Within r²SCAN, ordered AuIn0.5Ga1.5 [P-4m2] is found to have a states at the Fermi level per eV per atom of its element (Au 5d) of 0.072, a states at the Fermi level per eV per atom of its element (In 5s) of 0.067, a states at the Fermi level per eV per atom of its element (In 5p) of 0.27, a states at the Fermi level per eV per atom of its element (Ga 4s) of 0.081 and a states at the Fermi level per eV per atom of its element (Ga 4p) of 0.30.
CrPd6Cu5 [Cmmm] was studied in r²SCAN, where its states at the Fermi level per eV per atom of its element (Cr 3d) equals 1.56, its states at the Fermi level per eV per atom of its element (Pd 4d) equals 0.30 and its states at the Fermi level per eV per atom of its element (Cu 3d) equals 0.18.
Within r²SCAN, SrPd2InSn [P21/m] is found to have a states at the Fermi level per eV per atom of its element (Sr 4d) of 0.58, a states at the Fermi level per eV per atom of its element (Pd 4d) of 0.25, a states at the Fermi level per eV per atom of its element (In 5s) of 0.050, a states at the Fermi level per eV per atom of its element (In 5p) of 0.72, a states at the Fermi level per eV per atom of its element (Sn 5s) of 0.066 and a states at the Fermi level per eV per atom of its element (Sn 5p) of 0.66.
Within r²SCAN, Cr4RuPd [F-43m] is found to have a states at the Fermi level per eV per atom of its element (Cr 3d) of 0.56, a states at the Fermi level per eV per atom of its element (Ru 4d) of 0.51 and a states at the Fermi level per eV per atom of its element (Pd 4d) of 0.26.
Ba7La [Fm-3m] was studied in r²SCAN, where its states at the Fermi level per eV per atom of its element (Ba 5d) equals 0.70, its states at the Fermi level per eV per atom of its element (La 5d) equals 1.83 and its states at the Fermi level per eV per atom of its element (La 4f) equals 0.044.
Within r²SCAN, SrMgPdSn2 [P4/nmm] is found to have a states at the Fermi level per eV per atom of its element (Sr 4d) of 0.30, a states at the Fermi level per eV per atom of its element (Pd 4d) of 0.26, a states at the Fermi level per eV per atom of its element (Sn 5s) of 0.067 and a states at the Fermi level per eV per atom of its element (Sn 5p) of 0.55.
Within r²SCAN, Sr2Mg3Au4Al [P-4m2] is found to have a states at the Fermi level per eV per atom of its element (Sr 4d) of 0.62, a states at the Fermi level per eV per atom of its element (Au 5d) of 0.051 and a states at the Fermi level per eV per atom of its element (Al 3p) of 0.77.
Within r²SCAN, CaSn2Ge [P4/mmm] is found to have a states at the Fermi level per eV per atom of its element (Ca 3d) of 0.20, a states at the Fermi level per eV per atom of its element (Sn 5s) of 0.041, a states at the Fermi level per eV per atom of its element (Sn 5p) of 0.21, a states at the Fermi level per eV per atom of its element (Ge 4s) of 0.026 and a states at the Fermi level per eV per atom of its element (Ge 4p) of 0.39.
Within r²SCAN, Sc7As2Te2 [Imm2] is found to have a states at the Fermi level per eV per atom of its element (Sc 3d) of 0.67, a states at the Fermi level per eV per atom of its element (As 4s) of 0.007, a states at the Fermi level per eV per atom of its element (As 4p) of 0.039, a states at the Fermi level per eV per atom of its element (Te 5s) of 0.003 and a states at the Fermi level per eV per atom of its element (Te 5p) of 0.035.
Within r²SCAN, YPtP [P-6m2] is found to have a states at the Fermi level per eV per atom of its element (Y 4d) of 0.54, a states at the Fermi level per eV per atom of its element (Pt 5d) of 0.17 and a states at the Fermi level per eV per atom of its element (P 3p) of 0.18.
In5Sb [Amm2] was studied in r²SCAN, where its states at the Fermi level per eV per atom of its element (In 5s) equals 0.11, its states at the Fermi level per eV per atom of its element (In 5p) equals 0.24, its states at the Fermi level per eV per atom of its element (Sb 5s) equals 0.038 and its states at the Fermi level per eV per atom of its element (Sb 5p) equals 0.37.
Within r²SCAN, Ti12Ga3Sn [Pmmm] is found to have a states at the Fermi level per eV per atom of its element (Ti 3d) of 1.17, a states at the Fermi level per eV per atom of its element (Ga 4s) of 0.018, a states at the Fermi level per eV per atom of its element (Ga 4p) of 0.26, a states at the Fermi level per eV per atom of its element (Sn 5s) of 0.016 and a states at the Fermi level per eV per atom of its element (Sn 5p) of 0.25.
AuBe5-type ZrCu5 was studied in r²SCAN, where its states at the Fermi level per eV per atom of its element (Zr 4d) equals 1.16 and its states at the Fermi level per eV per atom of its element (Cu 3d) equals 0.15.
Within r²SCAN, MgAu4Zn2 [I4/mmm] is found to have a states at the Fermi level per eV per atom of its element (Au 5d) of 0.064 and a states at the Fermi level per eV per atom of its element (Zn 3d) of 0.006.
RaAsF [Cmcm] was studied in r2SCAN+rVV10, where its states at the Fermi level per eV per atom of its element (Ra 6d) equals 0.085, its states at the Fermi level per eV per atom of its element (As 4s) equals 0.031, its states at the Fermi level per eV per atom of its element (As 4p) equals 0.38 and its states at the Fermi level per eV per atom of its element (F 2p) equals 0.006.
FePd8Zn2 [Immm] was studied in r²SCAN, where its states at the Fermi level per eV per atom of its element (Fe 3d) equals 0.65, its states at the Fermi level per eV per atom of its element (Pd 4d) equals 0.45 and its states at the Fermi level per eV per atom of its element (Zn 3d) equals 0.009.
Within r2SCAN+rVV10, EuYbHg2Bi4 [I4mm] is found to have a states at the Fermi level per eV per atom of its element (Eu 5d) of 0.26, a states at the Fermi level per eV per atom of its element (Eu 4f) of 0.39, a states at the Fermi level per eV per atom of its element (Yb 5d) of 0.26, a states at the Fermi level per eV per atom of its element (Yb 4f) of 0.52, a states at the Fermi level per eV per atom of its element (Hg 5d) of 0.015 and a states at the Fermi level per eV per atom of its element (Bi 6s) of 0.025.
Within r²SCAN, La6In2Ga [P-62m] is found to have a states at the Fermi level per eV per atom of its element (La 5d) of 0.80, a states at the Fermi level per eV per atom of its element (La 4f) of 0.078, a states at the Fermi level per eV per atom of its element (In 5s) of 0.031, a states at the Fermi level per eV per atom of its element (In 5p) of 0.40, a states at the Fermi level per eV per atom of its element (Ga 4s) of 0.038 and a states at the Fermi level per eV per atom of its element (Ga 4p) of 0.34.
Zr2FeSi [Amm2] was studied in r²SCAN, where its states at the Fermi level per eV per atom of its element (Zr 4d) equals 0.54, its states at the Fermi level per eV per atom of its element (Fe 3d) equals 0.66 and its states at the Fermi level per eV per atom of its element (Si 3p) equals 0.24.
Hf3MnRu2 [P4/mmm] was studied in r²SCAN, where its states at the Fermi level per eV per atom of its element (Hf 5d) equals 0.24, its states at the Fermi level per eV per atom of its element (Mn 3d) equals 0.67 and its states at the Fermi level per eV per atom of its element (Ru 4d) equals 0.17.
Within r²SCAN, Sc3Pt5 [Cmmm] is found to have a states at the Fermi level per eV per atom of its element (Sc 3d) of 0.49 and a states at the Fermi level per eV per atom of its element (Pt 5d) of 0.21.
Within r²SCAN, HfNiB3 [Cmcm] is found to have a states at the Fermi level per eV per atom of its element (Hf 5d) of 0.36, a states at the Fermi level per eV per atom of its element (Ni 3d) of 0.54 and a states at the Fermi level per eV per atom of its element (B 2p) of 0.13.
Within r²SCAN, NiPt2Zn [Cmmm] is found to have a states at the Fermi level per eV per atom of its element (Ni 3d) of 1.11, a states at the Fermi level per eV per atom of its element (Pt 5d) of 0.35 and a states at the Fermi level per eV per atom of its element (Zn 3d) of 0.008.
LiFe6Ge4 [R-3m] was studied in r²SCAN, where its states at the Fermi level per eV per atom of its element (Fe 3d) equals 0.44, its states at the Fermi level per eV per atom of its element (Ge 4s) equals 0.031 and its states at the Fermi level per eV per atom of its element (Ge 4p) equals 0.19.